r2SCAN with spin–orbit coupling gives intermetallic V3FeRu2 (space group P4/mmm, no. 123) an orbital magnetic moment of ruthenium with spins along the a axis of 0.009 Bohr magnetons. r2SCAN+U shifted to the HSE06 gap predicts that langasite-type NbFe3Sr3Si2O14 has a no(589 nm) of 1.90 and a refractive index nc at 589 nm of 1.97. r2SCAN+rVV10 predicts that Sn2TeAt2 (space group R-3m, no. 166) has a specific heat capacity at constant volume cV (T = 298 K) of 0.157 kJ/(kg K). rVV10 gives TaPt2SSe5 (space group P3m1) a lowest zone-center optical phonon frequency (negative if imaginary) of 20.87 1/cm. r2SCAN+rVV10 gives the (10-11) surface of Bi3Te4 (space group R-3m) (ending in Bi over Te, Te, Bi and Te) a mean tensile surface stress (τ11 + τ22)/2 of 0.6 N/m. r²SCAN predicts that Nd4Na5Si4O16F (space group I-4, no. 82) has a frequency of the most intense Raman mode of 835 1/cm, a percent area of the most intense Raman band of 19, a Raman efficiency (strongest line) of 27 ×10⁻⁹ per cm per sr, a Raman efficiency summed over all modes of 150 ×10⁻⁹ per cm per sr and a mean ε∞ of 3.00. r2SCAN+SOC gives intermetallic LaIrZn (space group P-6m2, no. 187) a heat of formation of -0.59 eV/atom. PET-OMat-S (machine-learned potential) predicts that intermetallic Ag2LaZn3 (space group P6/mmm, no. 191) has a VRH shear modulus G of 33.85 GPa, a modulus of elasticity (Hill average) of 87.93 GPa, a second-order elastic constant C11 of 116.4 GPa, a second-order elastic constant C12 of 49.09 GPa, a second-order elastic constant C13 of 47.33 GPa and a second-order elastic constant C33 of 136.3 GPa. r²SCAN predicts that La2ReO5 (space group I4/m) has a La 5d electron count per atom (filled states) of 1.1, a DOS-weighted average of E − E_VBM over occupied La 5d states of -3.70 eV, a La 4f electron count per atom (filled states) of 0.2, a DOS-weighted average of E − E_VBM over occupied La 4f states of -2.57 eV, a Re 5d electron count per atom (filled states) of 4.6 and a DOS-weighted average of E − E_VBM over occupied Re 5d states of -4.35 eV. r²SCAN predicts that the lanthanum rhodium oxide LaRh2O6 (space group P-31m, no. 162) has an average frequency weighted by the La partial VDOS of 99 1/cm, an average frequency weighted by the Rh partial VDOS of 253 1/cm and an average frequency weighted by the O partial VDOS of 415 1/cm. r²SCAN gives intermetallic Rh5PdZn6 (space group Cmmm, no. 65) a real permittivity ε′ at 633 nm of -1.2 and a dielectric loss factor ε″ at 633 nm wavelength of 15. r²SCAN predicts that the manganese plutonium sulfide Mn4PuS8 (space group R-3m, no. 166) has a volume magnetization μ0M of 0.83 T and a spin polarization at EF of 100 %. r2SCAN+rVV10 gives BaAsS2 (space group P21/c) a Ba 5p electron count per atom (filled states) of 6.0, a DOS-weighted average of E − E_VBM over occupied Ba 5p states of -12.78 eV, an As 4s electron count per atom (filled states) of 1.8, a DOS-weighted average of E − E_VBM over occupied As 4s states of -10.69 eV, an As 4p electron count per atom (filled states) of 3.0 and a S 3p electron count per atom (filled states) of 4.9. r²SCAN gives the calcium tin oxide Ca3Sn2O7 (space group Cmc2_1, no. 36) (remark: signs depend on the cell's orientation) an electronic term of the EO tensor element r33 of -0.11 pm/V, an electronic term of the EO tensor element r42 of 0.14 pm/V, an electronic term of the EO tensor element r13 of 0.04 pm/V, an electronic term of the EO tensor element r23 of 0.14 pm/V and an electronic term of the EO tensor element r51 of 0.04 pm/V. r²SCAN predicts that intermetallic Er2RuIn (space group P4/mmm, no. 123) has an elastic stiffness constant C11 of 171 GPa, an elastic stiffness constant C12 of 42.3 GPa, an elastic stiffness constant C13 of 69.1 GPa, an elastic stiffness constant C33 of 95.2 GPa, an elastic stiffness constant C44 of 54.0 GPa and an elastic stiffness constant C66 of 42.3 GPa. r²SCAN predicts that the (001) surface of Ba3LaPt2O9 (space group C2/c) (ending in half a plane of BaO over O) has a vacuum work function of 4.35 eV. TM gives the cesium manganese fluoride CsMnF4 (space group P4/n, no. 85) (remark: doubtful: it includes the strain energy of another functional's geometry) a heat of formation of -2.77 eV/atom. r²SCAN gives ordered Ba0.5Sr0.5MgGe (space group P4mm, no. 99) a volume per atom of 27.6 A^3/atom. r2SCAN with HSE06 band edges gives antisite oxygen on the tin sublattice (O_Sn) in antiperovskite SnCa3O (in the growth that favours it most) (remark: further charges may be stable) an E_form (EF at midgap) of 3.23 eV. r²SCAN gives PbLu2F8 (space group C2/m) a hole effective mass at 17 degrees from the crystallographic a direction of 4.1 m0, a hole effective mass along the b axis of 8.2 m0 and an effective mass of holes at 17° to the ab-plane normal of 17 m0. r2SCAN+U predicts that SrMgMn(PO4)2 (space group P-1) has a mean Bader basin volume V_Bader of Sr of 17.2 Å^3, a mean Bader basin volume V_Bader of Mg of 5.1 Å^3, a mean Bader basin volume V_Bader of Mn of 9.9 Å^3, a mean Bader basin volume V_Bader of P of 2.8 Å^3 and a mean Bader basin volume V_Bader of O of 14.9 Å^3. r²SCAN predicts that intermetallic TiMoIr6 (space group P4/mmm, no. 123) has a CIELAB lightness of 85, a CIELAB a* (+ red, − green) of 0.00, a CIE 1976 b* coordinate of -1 and a C* of 1. r²SCAN predicts that KCuFeS2 (space group I-4m2) has an electron effective mass of 1.10 m0. r2SCAN+rVV10 gives Pd(111) on TiO2(001) (anatase structure) an interface spacing of 1.97 angstrom. r2SCAN with HSE06 band edges gives Li on Ca's site in Ca9CdO10 (space group C2/m) (site 2a at 0 0 0, in the growth that favours it most) (remark: further charges may be stable) a formation energy E_f of the defect with charge +1 for a Fermi level at the top of the valence band of 1.92 eV, a formation energy E_f of the defect with charge 0 for a Fermi level at the top of the valence band of 1.51 eV and a formation energy E_f of the defect with charge -1 for a Fermi level at the top of the valence band of 2.54 eV. r2SCAN+rVV10 predicts that the zirconium sulfide ZrS2 (space group R-3m, no. 166) has a specific heat capacity at constant volume cV (T = 298 K) of 0.434 kJ/(kg K). HSE predicts that a complex of nitrogen incorporated on the oxygen sublattice and carbon incorporated on the oxygen sublattice (N_O–C_O) in monoclinic ZrO2 (remark: a level of C_O–N_O may be missing; shallow levels aren't counted) has a minimum stable defect charge q of -3 e. GGA-PBEsol predicts that Hg6ZnCd5Se4Te8 (space group Fmm2) has a volume per atom of 31.8 A^3/atom. r2SCAN with HSE06 band edges gives indium incorporated on the cadmium sublattice (In_Cd) in ordered Hg0.5Cd0.5O (space group C2/m, no. 12) (in equilibrium with the phases into which the crystal would decompose) (remark: The perfect crystal gains by a distortion that a defect or a carrier set off in another calculation, so it is probably unstable at 0 K, and these numbers are for the undistorted form) an E_form (EF at midgap) of -0.49 eV. r2SCAN+U predicts that the zinc manganese tantalum oxide Zn3Mn2Ta4O16 (space group P1, no. 1) has a bulk/shear modulus ratio of 2.83, a longitudinal speed of sound of 4.99 km s⁻¹, a transverse wave speed cT of 2.45 km s⁻¹, a Debye-averaged speed of sound of 2.75 km s⁻¹, a ΘD of 362 K and a minimal lattice thermal conductivity (k_min) of 1.1 W/m-K. r2SCAN+rVV10 gives the magnesium aluminum telluride MgAl2Te4 (space group P-42m, no. 111) a valence-band hole effective mass within the ab plane of 0.66 m0 and a hole effective mass along [001] of 3.3 m0. r²SCAN predicts that Ga3RuScY2Ge2 (space group Amm2, no. 38) has an elastic stiffness constant C11 of 196 GPa, an elastic stiffness constant C12 of 76.7 GPa, an elastic stiffness constant C13 of 66.2 GPa, an elastic stiffness constant C22 of 149 GPa, an elastic stiffness constant C23 of 51.4 GPa and an elastic stiffness constant C33 of 157 GPa.